Computed values

Formula  Symmetry  Functional  Remark  Result
K₃La₂ScTe₆  C2/m, monoclinic  r2SCAN+rVV10  -  volume of the unit cell (Z = 2) 871.2 Å³
SrMg4Ge3  P4/mmm  DFT-PBEsol  -  conventional cell volume 178.9 Å³; number of formula units Z 1; volume per atom 22.37 Å³
AlCu₇Zn₂  Cmmm, orthorhombic  DFT-r2SCAN  -  unit cell volume (Z = 2) 241.4 Å³; volume per atom 12.07 Å³
GeNa₄O₆Si  Cm, monoclinic  AM05  -  volume of the conventional unit cell 328.6 Å³; number of atoms in the cell 24
CdSe₄TeZn₄  Cm, monoclinic  r2SCANh+SOC  -  unit cell volume 498.7 Å³; number of formula units Z 2; volume per atom 24.93 Å³
ordered Hg₀.₅Zn₀.₅Te  I-42d, tetragonal  Stillinger-Weber (force field)  -  conventional cell volume 494.8 Å³; number of atoms in the cell 16; volume per atom 30.93 Å³
Ag₂CaIn₄  Pnma, orthorhombic  DFT-r2SCAN  -  unit cell volume (28 atoms) 659.4 Å³
KCuZrSe3  Cmcm  r2SCAN+rVV10  -  volume of the unit cell (24 atoms) 568.6 Å³
In₃LiP₂S₂  Fmm2, orthorhombic  DFT-r2SCAN  -  unit cell volume (Z = 4) 782.4 Å³; volume per atom 24.45 Å³
CsAuUNTe  P4/nmm  DFT-r2SCAN  -  unit cell volume (Z = 2) 268.7 Å³
Bi3InTa4O16  P1  r2SCAN+rVV10  -  conventional cell volume (24 atoms) 312.0 Å³
S₄WZr  Pc, monoclinic  GFN1-xTB (tight binding)  -  unit cell volume 231.9 Å³; number of formula units Z 2
copper germanium selenide  Cm, monoclinic  DFT-r2SCAN  -  unit cell volume (24 atoms) 523.0 Å³
P₁₁Tl₃  Cm, monoclinic  HSEsol  -  unit cell volume 665.8 Å³; number of atoms in the cell 28
Cs4Pd  P4/mcc  r2SCAN+rVV10  -  conventional cell volume 726.5 Å³; number of formula units Z 2
chalcopyrite copper indium telluride  -  PBEsol+D3  -  unit cell volume (Z = 4) 456.9 Å³
B₅DyMgO₁₀  P2₁/c, monoclinic  DFT-r2SCAN  -  cell volume V 601.8 Å³; number of formula units Z 4
Al₄Pt  Ccce, orthorhombic  DFT-PBE  -  volume of the unit cell 357.7 Å³; number of formula units Z 4
CrPd4  I4/m  DFT-HSE06  not the ground state  conventional cell volume 150.0 Å³; number of atoms in the cell 10
BaO₆PbSrZr  Pmmm, orthorhombic  DFT-PBE  -  conventional cell volume (Z = 1) 153.6 Å³
Pd₄Se  P-42₁c, tetragonal  r2SCAN+rVV10  -  cell volume V (10 atoms) 155.8 Å³
Bi₂BrIO₂  P4/nmm, tetragonal  HSE06+D3  -  unit cell volume 259.7 Å³; number of atoms in the cell 12
Cu₄ThY₂  Immm, orthorhombic  DFT-r2SCAN  -  unit cell volume 289.4 Å³; number of formula units Z 2; volume per atom 20.67 Å³
lithium orthothiostannate  I-42m, tetragonal  r2SCAN+rVV10  -  conventional cell volume (Z = 2) 381.4 Å³
cubic PbTiO3  Pm-3m  DFT-r2SCAN  -  unit cell volume (5 atoms) 61.20 Å³
MoTaTi  C2/m, monoclinic  DFT-r2SCAN  -  unit cell volume (Z = 4) 200.5 Å³
Au₂CaO₈Sr₄  I4/mmm, tetragonal  DFT-HSE06  -  volume of the unit cell 438.9 Å³; number of atoms in the cell 30
AlGe₂  Pmma, orthorhombic  DFT-r2SCAN  -  cell volume (Z = 4) 251.3 Å³; volume per atom 20.94 Å³
Cu₅SSi₂  Cmcm, orthorhombic  DFT-r2SCAN  -  unit cell volume 454.7 Å³; number of formula units Z 4
TbNi5Sn  P63/mmc  DFT-PBE  -  conventional cell volume 401.0 Å³; number of atoms in the cell 28
ClTaTe₄  C2/c, monoclinic  rev-vdW-DF2  -  cell volume (24 atoms) 701.8 Å³
ordered Ge₀.₅Si₀.₅O₂  P2₁/c, monoclinic  DFT-PBE  -  unit cell volume (12 atoms) 106.4 Å³; volume per atom 8.870 Å³